Computed values

| Crystal | Symmetry | Case | Method | Maximum distance from Cd to its first-shell neighbors [Å] | εzz (z normal to the (100) plane) [%] |
|---|---|---|---|---|---|
| Cd2Hg4S3Se3 | No. 8 | -0.8% biaxial strain in the (100) plane | DFT-r2SCAN | 2.650 | 1.218 |